Crystal, Symmetry, Theory, Result
IrOsSc2, "Fm-3m, cubic", r²SCAN, L* 73; CIELAB a* 4; b* coordinate in CIELAB colour space 5; C*ab 7
Na2AlVF7, Imma, r2SCAN+U, density of states effective mass for electrons 0.60 mₑ; Nc at 300 K 1.2e+19 cm⁻³; energy offset of the next same-spin conduction band 1.62 eV; energy separation to the next valence band of the same spin 0.00 eV